compound & space group & functional & result \\
\hline
BaPt2S3 & P4_12_12 & r²SCAN & mean Ba Bader volume 26.7 Å^3; mean Pt Bader volume 21.5 Å^3; mean S Bader volume 22.2 Å^3 \\
PrFe4P12 & Im-3 & PBEsol & C33 355 GPa; C44 120 GPa; C66 120 GPa \\